Simulation summary

Crystal & Symmetry & Theory & Result \\
\hline
La3Al5O12 & Ia-3d & r²SCAN & mean Bader charge on lanthanum atoms 2.15 e; mean Bader charge on aluminum atoms 2.57 e; mean Bader charge on oxygen atoms -1.61 e \\
Ge$_{3}$As$_{2}$P & C2/m, monoclinic & r2SCAN+rVV10 & band gap pressure coefficient -209 meV/GPa; calculated derivative of the band gap with respect to ln V 4.51 eV; calculated a$_{V}$ (lowest direct gap) 4.49 eV; bulk modulus (K) 21.5 GPa \\
CsAuSe$_{3}$ & C2/c, monoclinic & r2SCAN+rVV10 & energy separation between the two highest valence bands 0.10 eV \\
Rh$_{4}$Zn$_{3}$As & P4/mmm, tetragonal & r²SCAN & real part of the dielectric function at 633 nm 5.1; imaginary part of the relative permittivity at 633 nm 22 \\